compound, space group, functional, remark, total magnetic moment [μB/formula unit]
tetragonal AgInMnZn, "P4mm, tetragonal", r2SCAN+SOC, another spin order may be lower, 3.58
tetragonal BiSeTh, "P4/nmm, tetragonal", r2SCAN+rVV10, -, 0.00
orthorhombic Al₄Co₂NiPt, "Pmm2, orthorhombic", HSE, another spin order may be lower, 2.18
orthorhombic B₄Co₃Fe₄Ni, "Amm2, orthorhombic", rSCAN, another spin order may be lower, 13.59